Computed values

LaAuIn (space group P-62m) by DFT (r2SCAN) -> Im ε_inter at ħω = 0.5 eV 22, Im ε_inter at ħω = 0.75 eV 37, Im ε_inter at ħω = 1 eV 41, Im ε_inter at ħω = 1.25 eV 45, Im ε_inter at ħω = 1.5 eV 27, Im ε_inter at ħω = 2 eV 24
Sr2CaSn8 (space group C2/m) by DFT (r2SCAN) -> avg. Bader vol. (Sr) 21.6 Å3, avg. Bader vol. (Ca) 16.2 Å3, avg. Bader vol. (Sn) 35.5 Å3
KPb2 (space group P63/mmc) by DFT (r2SCAN) -> avg. Bader vol. (K) 23.9 Å3, avg. Bader vol. (Pb) 40.9 Å3
ZrIrSi (space group Pnma) by DFT (r2SCAN) -> magnetization M 0.00 μB per atom
LiRhSn4 (space group I4/mcm) by DFT (r2SCAN) -> modulus of elasticity in shear 48.4 GPa, tensile modulus 118 GPa, transverse contraction ratio 0.22, crystallographic density Dx 7.73 g/cm3, bulk modulus (K) 71.1 GPa, universal elastic anisotropy (AU) 0.19
ZrO2-HfO2 glass (42 mol% HfO2, balance ZrO2) by r²SCAN+rVV10 (remark: a learned potential made the glass; this method failed its lab check; its conductivities tend to be low) -> vibrational thermal conductivity at 100 K in the Allen–Feldman model 0.448 W/(m K), vibrational thermal conductivity at 150 K in the Allen–Feldman model 0.635 W/(m K), vibrational thermal conductivity at 200 K in the Allen–Feldman model 0.773 W/(m K), vibrational thermal conductivity at 250 K in the Allen–Feldman model 0.871 W/(m K), vibrational thermal conductivity at 400 K in the Allen–Feldman model 1.02 W/(m K), vibrational thermal conductivity at 500 K in the Allen–Feldman model 1.07 W/(m K)
beta-niobium hemicarbide (space group P-31m) by DFT (r2SCAN) -> average self-force constant of Nb 252 N/m, average self-force constant of C 255 N/m
AgMgGe2O6 (space group C2/c) by DFT (r2SCAN) (remark: elastically unstable) -> elastic tensor component C11 155 GPa, elastic tensor component C12 61.2 GPa, elastic tensor component C13 74.5 GPa, elastic tensor component C22 147 GPa, elastic tensor component C23 82.0 GPa, elastic tensor component C33 228 GPa
PbTm2S4 (space group Pnma) by DFT (r2SCAN) -> cv at 298 K 0.243 kJ/(kg K)
Cs3RbNa4Se2Te2 (space group I4mm) by DFT-PBEsol -> hole effective mass (harmonic mean over directions) 0.958 mₑ, Voigt–Reuss–Hill shear modulus 9.10 GPa, Young's modulus (Voigt–Reuss–Hill average) 23.36 GPa, maximum phonon frequency at Γ (simulation cell) 198.6 cm-1, mixing energy relative to Rb2Na2SeTe and Cs2Na2SeTe in the P4mm structure 0.395 meV atom⁻¹, polycrystalline Poisson's ratio ν (Hill average) 0.284
Al2SiGeP2 (space group Cm) by DFT (r2SCAN) -> Ge–neighbour distance averaged over the 4 closest atoms 2.381 angstrom
SrCuAlGe2 (space group I-4m2) by DFT (r2SCAN) -> principal component of the electric field gradient at the germanium site 10.2 ×10²¹ V/m², Ge-site field-gradient asymmetry parameter 0.27, absolute value of eQV_zz/h at the germanium nucleus 48.3 MHz, max. NQR freq. (Ge) 7.99 MHz